When Sr3Ge2 (P4/mbm) is calculated with r²SCAN, the average volume per atom is 32.3 Å³ per atom. When sodium lithium magnesium chloride (NaLiMgCl<sub>4</sub>) (Imma) is calculated with r²SCAN, the principal EFG component V<sub>zz</sub> at the Na site is 0.43 ×10²¹ V/m², the EFG asymmetry parameter η at the Na site is 0.31, the absolute value of the nuclear quadrupole coupling constant of sodium is 1.08 MHz, the maximum sodium nuclear quadrupole resonance (NQR) frequency is 0.551 MHz, the principal EFG component V<sub>zz</sub> at the Li site is 0.031 ×10²¹ V/m² and the EFG asymmetry parameter η at the Li site is 0.17. When strontium manganese oxide (Sr<sub>7</sub>Mn<sub>4</sub>O<sub>12</sub>) (P2<sub>1</sub>/c) is calculated with r²SCAN+U, the mean Bader effective charge Q<sub>B</sub> of Sr is 1.58 e, the mean Bader effective charge Q<sub>B</sub> of Mn is 1.41 e and the mean Bader effective charge Q<sub>B</sub> of O is -1.39 e. When strontium platinum gold phosphide (Sr<sub>2</sub>PtAuP<sub>2</sub>) (P-6m2) is calculated with r²SCAN, the DOS at the Fermi level (SOC included) is 0.22 per eV per atom. When YAu<sub>8</sub>In<sub>2</sub> intermetallic (C2/m) is calculated with r²SCAN, the unscreened Drude plasma energy is 5.29 eV, the minimum unscreened plasma energy over polarizations is 4.41 eV, the lowest-energy plasmon is 10.97 eV, the LSPR quality factor −ε′/ε″ (λ = 633 nm) is 0.50, the absorptance averaged over the solar spectrum in the opaque limit is 30 % and the luminous transmittance of a 10 nm thick film is 25 %. We ran r²SCAN+U on manganese niobium fluoride (MnNbF<sub>6</sub>) (P-1) and found that its electron effective mass for density of states calculations is 23 mₑ, its CB effective density of states at 300 K is 2.8e+21 per cm³, its CB1–CB2 separation within the CBM spin channel is 0.01 eV, its hole effective mass is 26 mₑ, its hole DOS mass m<sub>dh</sub> is 14 mₑ and its 300 K effective density of valence-band states N<sub>V</sub> is 1.3e+21 per cm³. We ran r²SCAN+U on chromium tin oxide (CrSnO<sub>4</sub>) (P2<sub>1</sub>/c) (remark: without LO-TO splitting) and found that its highest phonon wavenumber at q = 0 (without LO–TO splitting) is 760 cm⁻¹. When electrons in Sn3GeO5 (P21) is calculated with r²SCAN + SOC, the thermopower S with 1e+18 carriers/cm³ at 900 K is -698 μV/K, the thermopower S with 1e+19 carriers/cm³ at 900 K is -500 μV/K, the thermopower S with 1e+20 carriers/cm³ at 900 K is -305 μV/K and the thermopower S with 1e+21 carriers/cm³ at 900 K is -136 μV/K. We ran r²SCAN+rVV10 with HSE06 band edges on Sn<sub>In</sub> in CdInPSe (R3m) (in the growth that favours it most) and found that its defect formation enthalpy with the Fermi energy at midgap is -0.15 eV. When Li5MgHf18N24 (Cmmm) is calculated with r²SCAN, the modulus of rigidity is 179 GPa and the E is 432 GPa. We ran HSE on Sc<sub>2</sub>S<sub>2</sub>Se (Immm) and found that its cell length a is 3.758 angstrom, its b-axis lattice constant is 5.109 angstrom, its c is 11.89 angstrom, its D<sub>calc</sub> is 3.390 g/cm^3, its average nearest-neighbor distance is 2.586 angstrom and its shortest Se–neighbor distance in the first coordination shell is 2.698 angstrom. We ran r²SCAN on pentasodium aluminate (Pbca) and found that its theoretical band gap is 3.24 eV.